BaCa2CoF8 (space group P2/m) was studied in r²SCAN+U shifted to the HSE06 gap, where its refractive index at 589 nm for light polarized at 29° to a equals 1.52, its n(589 nm) at 3° from the b axis equals 1.53 and its principal refractive index at 589 nm (axis inclined 34° to c) equals 1.53.

Within r²SCAN+rVV10 shifted to the HSE06 gap, Ba$_2$SrNpS$_6$ (space group #14) is found to have a refractive index at 589 nm for light polarized at 59° to a of 2.92, a RI at 589 nm (along b) of 3.05 and a principal refractive index at 589 nm (axis inclined 25° to c) of 3.35.

paralaurionite (lead hydroxychloride) was studied in r²SCAN+rVV10 shifted to the HSE06 gap, where its refractive index at 589 nm approximately along c* equals 2.08, its RI at 589 nm (along b) equals 2.15 and its refractive index at 589 nm for light polarized at 3° to a equals 2.25.

Within r²SCAN shifted to the HSE06 gap, CaTiTeO6 (space group P312) is found to have a refractive index for 589 nm light polarised normal to the c axis of 2.04 and a c-axis refractive index at 589 nm of 1.89.

Within r²SCAN shifted to the HSE06 gap+SOC, K$_3$ICl$_2$ (space group #164) is found to have a refractive index for 589 nm light polarised normal to the c axis of 1.65 and a c-axis refractive index at 589 nm of 1.66.

C$_{10}$H$_{21}$NO$_3$ (space group #4) was studied in r²SCAN+rVV10 shifted to the HSE06 gap, where its principal refractive index at 589 nm (axis inclined 3° to c) equals 1.59, its RI at 589 nm (along b) equals 1.60 and its n (λ = 589 nm, E nearly ⊥ bc) equals 1.60.

Within r²SCAN+rVV10 shifted to the HSE06 gap, LaTe$_2$O$_5$Br (space group #139) is found to have a refractive index for 589 nm light polarised normal to the c axis of 2.56 and a c-axis refractive index at 589 nm of 2.32.

Within r²SCAN+rVV10 shifted to the HSE06 gap, palladium dioxide (PdO$_2$) (space group #166) is found to have a refractive index for 589 nm light polarised normal to the c axis of 3.14 and a c-axis refractive index at 589 nm of 2.39.

La$_3$AlTe$_6$ (space group #36) was studied in r²SCAN+rVV10 shifted to the HSE06 gap, where its RI at 589 nm (along a) equals 3.40, its RI at 589 nm (along b) equals 3.37 and its c-axis refractive index at 589 nm equals 3.37.

Within r²SCAN shifted to the HSE06 gap, RuOF$_3$ (space group #19) is found to have a RI at 589 nm (along a) of 2.48, a RI at 589 nm (along b) of 3.62 and a c-axis refractive index at 589 nm of 2.66.

Within r²SCAN+U shifted to the HSE06 gap, SrCa$_2$VF$_8$ (space group #10) is found to have a refractive index at 589 nm for light polarized at 43° to a of 1.50, a principal refractive index at 589 nm (axis inclined 47° to c) of 1.51 and a RI at 589 nm (along b) of 1.51.

C$_{20}$H$_{24}$N$_2$O$_{10}$ (space group #2) was studied in r²SCAN+rVV10 shifted to the HSE06 gap, where its n(589 nm) at 37° from the b axis equals 1.54, its principal refractive index at 589 nm (axis inclined 26° to c) equals 1.91 and its refractive index at 589 nm for light polarized at 37° to a equals 2.14.